DFT results

According to r2SCAN, orthorhombic Sr₂Si has a conduction-band effective mass along b of 0.15 mₑ, an effective mass of electrons along the crystallographic a axis of 0.53 mₑ and an electron effective mass along the c axis of 0.62 mₑ.

According to r2SCAN+U, rhombohedral TlFe₃(SO₄)₂(OH)₆ (space group R3̄m) has a T_CW of -421 K. Measurements on it find a Curie-Weiss temperature of -813 K (jarosite).

According to r2SCAN+rVV10 shifted to the HSE06 gap, monoclinic KHICl (space group Pm) has a RI (long-wavelength limit) of 1.63, an electronic contribution to the dielectric constant of 2.67, a refractive index at 589 nm of 1.67, a long-wavelength Δn of 0.193, a birefringence at a wavelength of 589 nm of 0.215 and an Abbe number V_d of 28.

At the r2SCAN+rVV10 level, BaPtAuSb2 (space group P21/m) shows a volume-normalized absorption cross section of a small nanosphere in water (400–700 nm) of 19 μm²/μm³ and a volume-normalized absorption cross section of a small nanosphere in water (700–1350 nm) of 7.9 μm²/μm³.

According to PBEsol, tetragonal Lu₂SiSe (space group P4/mmm) has a frequency of the lowest Γ-point optical mode (negative values denote imaginary frequencies) of 72.48 cm-1, a basal-plane ρ_e-ph at 300 K of 17.33 μΩ cm, a ρ_c (phonon-limited, 300 K) of 16.22 μΩ cm, an electron-phonon coupling strength λ of 0.155 and an electron mean free path λ (300 K) of 19.43 nm.

According to r2SCAN, tetragonal ordered MgRuSn₀.₅Ge₀.₅ (space group P4mm) has a volume of 19 Å^3/atom.

At the PBEsol on HSE06 bands + SOC level, mobile electrons in ordered Hf₀.₅Zr₀.₅O₂ (space group P2₁) (remark: Along at least one direction, the mobility isn't converged) shows an a-axis conductivity mass at 300 K of 2.7 mₑ, a conductivity effective mass m*_b (300 K) of 2.0 mₑ and an inertial (conductivity) effective mass parallel to c at 300 K of 4.3 mₑ.

According to r2SCAN, Li6Hf2ZrN6 (space group P-31m) has an average Bader charge of Li of 0.85 e, an average Bader charge of Hf of 2.35 e, an average Bader charge of Zr of 2.31 e and an average Bader charge of N of -2.02 e.

At the r2SCAN+U shifted to the HSE06 gap level, Ba2MnUO6 (space group Fm-3m) shows a RI (long-wavelength limit) of 2.14, an electronic contribution to the dielectric constant of 4.56, a refractive index at 589 nm of 2.22, a threshold energy for direct absorption of 1 per micrometer of 3.15 eV, a calculated absorption onset relative to the band gap of 0.84 eV and a threshold energy for direct absorption of 10 per micrometer of 3.87 eV.

At the HSE06 level, a S_{Te} center in tetragonal LaYO₂Te (space group I4mm) (1 in 5) shows a calculated largest spacing between adjacent energy levels near the Fermi level of 2.662 eV and a calculated HOMO-LUMO gap of 2.662 eV.

According to r2SCAN, orthorhombic CaMgPt₂ (space group Pmmm) has a DOS at E_F with SOC of 0.26 per eV per atom and a cohesive energy with SOC of 4.33 eV atom⁻¹.

At the r2SCAN level, monoclinic RbPuF₅ (space group C2/c) shows an E_f of -3.6 eV atom⁻¹.